Simulation summary

r²SCAN gives orthorhombic Mo3Ga2B4 in Immm an E_form of -0.31 eV per atom.

r²SCAN predicts that hexagonal Y2CSe in P63/mmc has a nearest-neighbour bond length d(Y–C) of 2.55 angstrom and a nearest-neighbour bond length d(Y–Se) of 2.94 angstrom.

PET-OMat-S (machine-learned potential) gives Fe5Co2Ni in I4/mmm a softest optical mode frequency at q = 0 (negative if unstable) of 87.80 1/cm.

r²SCAN gives monoclinic Mg3PtIn in C2/m a CIELAB lightness of 84, an a* value of 0.00, a color parameter b* of -2 and a CIE 1976 a,b chroma of 2.

r²SCAN predicts that monoclinic Sr2Cu2In3 in C2/m has an average volume per atom of 24.8 Å³ per atom.

r2SCAN + spin-orbit coupling gives holes in Na2SiO2(OH)2·4H2O in P-1 (remark: The holes are so heavy that they may hop rather than move in bands, which the calculation assumes) a maximum power factor divided by relaxation time at 300 K of 3.1 ×10¹⁰ W/(m K² s), a maximum power factor divided by relaxation time at 600 K of 3.0 ×10¹⁰ W/(m K² s) and a maximum power factor divided by relaxation time at 900 K of 3.6 ×10¹⁰ W/(m K² s).

r2SCAN+rVV10 predicts that monoclinic tellurium disulfide in C2 has a lattice vibrational free energy at 50 K of 32 meV per atom, a lattice vibrational free energy at 100 K of 27 meV per atom, a lattice vibrational free energy at 298 K of -28 meV per atom, a lattice vibrational free energy at 600 K of -171 meV per atom and a lattice vibrational free energy at 1000 K of -419 meV per atom.

HSE06 gives Va_Cu in rhombohedral CuSbS3 in R-3 a (1−/0) charge transition level above the VBM of 0.76 eV and a (1−/0) charge transition level below the CBM of 0.11 eV.

r²SCAN gives monoclinic BiMg2O4 in C2/m a nearest-neighbour bond length d(Mg–O) of 1.99 angstrom and a nearest-neighbour bond length d(Bi–O) of 2.21 angstrom.

r2SCAN+rVV10 predicts that TlGaZrBr6 in P-31c has a Bader partial charge averaged over Tl sites of 0.73 e, a Bader partial charge averaged over Ga sites of 0.72 e, a Bader partial charge averaged over Zr sites of 2.25 e and a Bader partial charge averaged over Br sites of -0.62 e.

r2SCAN+rVV10 gives Ge–Si–As–Se glass (19 at.% Ge, 22 at.% Si, 7 at.% As and 52 at.% Se) (remark: a learned potential made the glass) a ⟨Z*⟩ of As of -0.61 e, a ⟨Z*⟩ of Ge of 1.59 e, a ⟨Z*⟩ of Se of -1.43 e and a ⟨Z*⟩ of Si of 2.18 e.

GFN1-xTB (tight binding) predicts that monoclinic ordered Ge0.8Sn0.1Si0.1 in Cm has a bulk elastic modulus of 70 GPa.

r2SCAN+rVV10 with HSE06 band edges predicts that a SrTa4O11(11-20) [P6322]/KPrO2(0001) [R-3m] heterostructure (remark: 4f levels left out) has a VBO (SrTa4O11 relative to KPrO2) of -1.23 eV and a CBO (SrTa4O11 relative to KPrO2) of -1.34 eV.

r²SCAN predicts that NpNi2 in Fd-3m has a distance between nearest nickel atoms of 2.51 angstrom and a nearest-neighbour bond length d(Np–Ni) of 2.94 angstrom.

PBEsol predicts that orthorhombic HfVN2 in Pmmn (remark: not the ground state; doubtful) has an average volume per atom of 10.0 Å³ per atom.

r²SCAN predicts that Cu_Ti in cubic TiRh3 in Pm-3m (1 out of 8) has a N(E) within ~0.4 eV of E_F of 0.889 states/eV per atom.